r2SCAN+rVV10 with HSE06 band edges gives cubic C(100) contacted by WC(10-10) (remark: this method failed a lab check: a barrier's change between two metals on one substrate) an n-type Schottky barrier height of 3.75 eV and a p-type Schottky barrier height of 1.55 eV.
r²SCAN predicts that Mg2CoGa intermetallic (P63/mmc) has a mean Co spin magnetic moment including the spin polarization it induces of 0.97 μB.
r2SCAN+rVV10 predicts that amorphous 58SiO2-35SrO-7BaO (mol%) (remark: a learned potential made the glass) has a specific heat capacity in the harmonic approximation at 500 K of 0.657 kJ/(kg K) and a specific heat capacity in the harmonic approximation at 600 K of 0.689 kJ/(kg K).
r2SCAN+rVV10 predicts that cesium gadolinium manganese selenide (CsGdMnSe3) (Cmcm) has a ΔE_hull of 0.0 meV atom⁻¹, an E_coh per atom of 4.45 eV per atom and a density ρ of 5.26 g/cm^3.